Calculated properties

When CaAlSbO (P6$_{3}$mc) is calculated with DFT (PBEsol) (remark: doubtful), the ε$_{∞}$ (isotropic average) is 8.139, the Tr(κ$_{L}$)/3 at 300 K is 3.033 W/(m K), the in-plane (⊥ c) lattice thermal conductivity at 300 K is 3.088 W/(m K), the lattice thermal conductivity κ$_{L}$ along c at 300 K is 2.921 W/(m K), the average lattice thermal conductivity of the isotopically pure crystal at 300 K is 3.041 W/(m K) and the n$_{∞}$ (orientational average) is 2.853. When C$_{2}$H$_{8}$Cl$_{3}$MnN (P2$_{1}$/c) is calculated with r2SCAN+rVV10, the volume is 12 A^3/atom. We ran r2SCAN+SOC on p-type carriers in Al$_{2}$SeO$_{6}$ (Pnnm) and found that its Seebeck coefficient (1e+18 cm⁻³ doping, 600 K) is 677 uV/K, its Seebeck coefficient (1e+19 cm⁻³ doping, 600 K) is 479 uV/K, its Seebeck coefficient (1e+20 cm⁻³ doping, 600 K) is 284 uV/K and its Seebeck coefficient (1e+21 cm⁻³ doping, 600 K) is 114 uV/K. When C6H10N8O8Zn3 (P21/c) is calculated with r2SCAN+rVV10, the 2p orbital population per N atom (occupied states) is 3.4, the normalized first moment of the occupied N 2p projected density of states about the VBM is -4.25 eV, the 1s orbital population per H atom (occupied states) is 0.5 and the normalized first moment of the occupied H 1s projected density of states about the VBM is -5.79 eV. When spinel ZnAl$_{2}$Se$_{4}$ (111) (a half-occupied layer of Al termination above Se) is calculated with r2SCAN meta-GGA, the perpendicular relaxation of the outermost aluminum atoms away from the slab's central plane is -2.16 Å. When Sr3Ni2Sn4 (C2/m) is calculated with r2SCAN meta-GGA, the CIE L* is 72, the CIELAB red-green coordinate a* is 3, the CIE b* is -4 and the metric chroma C*$_{ab}$ is 5. When Y$_{2}$GaAu (Amm2) is calculated with SCAN+rVV10, the volume is 23 A^3/atom. When La$_{2}$YGaN (P4/mmm) is calculated with r2SCAN meta-GGA, the lanthanum electric field gradient (V$_{zz}$) is -24.6 ×10²¹ V/m², the η of the EFG at La is 0.09, the La quadrupolar coupling magnitude is 122 MHz, the position of the highest-frequency peak in the lanthanum NQR spectrum is 26.2 MHz, the yttrium electric field gradient (V$_{zz}$) is -20.9 ×10²¹ V/m² and the η of the EFG at Y is 0.00. When AuCu3-type PrSn$_{3}$ is calculated with r2SCAN meta-GGA, the λ$_{ep}$ is 1.29, the partial λ of the lowest three phonon branches relative to λ$_{tot}$ is 46 %, the superconducting T$_{c}$ without 4f moments is 7.3 K, the T$_{c}$ (anisotropic gap, no 4f moments) is 7.4 K, the superconducting transition temperature from the McMillan equation without 4f moments is 7.1 K and the superconducting T$_{c}$^AD with 4f magnetism ignored is 7.7 K. We ran r2SCAN meta-GGA on CuMn$_{3}$Cr$_{8}$Se$_{16}$ (R3m) and found that its μ_0M_s is 0.75 T and its spin polarization of the density of states at the Fermi level is 100 %. We ran DFT (PBEsol) on Sn2GeSi (Fmm2) (-1% biaxial strain in the (100) plane) and found that its volume is 29 A^3/atom. When zinc-blende SiGe (F$\bar{4}$3m) (+1.5% uniaxial strain along [110]) is calculated with MS2, the volume is 22 A^3/atom. We ran r2SCAN+rVV10 shifted to the HSE06 gap on KAu$_{3}$SeS (P3m1) and found that its calculated energy difference ΔE (absorption onset minus band gap) is 0.61 eV, its direct absorption onset at α = 10 μm⁻¹ is 2.68 eV, its 589 nm absorption coefficient due to k-conserving transitions is 0.00 per μm and its theoretical maximum power conversion efficiency of a 0.5 μm thick solar cell from direct absorption is 10.2 %. When PdAlSn (F$\bar{4}$3m) is calculated with HSE06 hybrid DFT (remark: without LO-TO splitting), the ω$_{max}$(Γ) is 208 cm-1. We ran r2SCAN+rVV10 on Na$_{4}$Ca$_{2}$SiAs$_{4}$ (Cc) and found that its E$_{f}$ is -0.8 eV atom⁻¹. When Zr$_{5}$VC$_{6}$ (P$\bar{3}$m1) is calculated with PBEsol+DMFT, the largest screened d-shell local moment in the paramagnetic phase is 0.212 μB, the highest instantaneous on-site magnetic moment of the d electrons is 1.743 μB and the quasi-particle mass in units of the bare band mass is 1.101. We ran r2SCAN meta-GGA on RuGa$_{12}$ (Im$\bar{3}$m) and found that its E$_{f}$ is -0.1 eV atom⁻¹. We ran r2SCAN meta-GGA on SrCu$_{2}$Si (Cmcm) and found that its E$_{f}$ is -0.2 eV atom⁻¹. We ran DFT (PBEsol) on Cr$_{4}$Mn$_{3}$Ru (Pmmm) and found that its E$_{f}$ is 0.1 eV atom⁻¹. We ran Boltzmann equation in r2SCAN+rVV10 on AlSb (temperature: 300) and found that its average lattice thermal conductivity at 300 K from the Boltzmann transport equation with r2SCAN is 56.38 W/(m K), its r2SCAN BTE phonon thermal conductivity κ$_{ph}$ in the direction of poorest heat conduction at 300 K is 56.38 W/(m K), its max/min LTC anisotropy at 300 K (DFT-r2SCAN + BTE) is 1.00, its r2SCAN+vdW average phonon linewidth-to-frequency ratio at 300 K is 0.2 % and its off-diagonal fraction κ$_{OD}$/κ$_{L}$ at 300 K (BTE, r2SCAN) is 0.58 %. Experimentally, it has a thermal conductivity of 57 W/(m K) (zincblende, 298 K). When pyrochlore Gd$_{2}$Sn$_{2}$O$_{7}$ (at 300 K) is calculated with r2SCAN meta-GGA, the median heat-carrier MFP is 82 nm, the median speed of heat-carrying phonons is 3.3 km s⁻¹ and the median phonon scattering time for heat-carrying modes is 17 ps. We ran r2SCAN with HSE06 band edges on Sb-site Mn (MnSb) in NaBa$_{4}$Sb$_{3}$O$_{12}$ (Im$\bar{3}$m) and found that its PL FWHM (300 K, electron capture, initial charge 0) is 0.70 eV. When Hf$_{6}$NiSb$_{2}$ (P$\bar{6}$2m) is calculated with PBEsol+DMFT, the calculated E$_{gap}$ is 0.0 eV. We ran r2SCAN meta-GGA on parkerite-type Rh$_{3}$Bi$_{2}$Se$_{2}$ and found that its Bader partial charge averaged over Rh sites is -0.21 e, its Bader partial charge averaged over Bi sites is 0.68 e and its Bader partial charge averaged over Se sites is -0.36 e.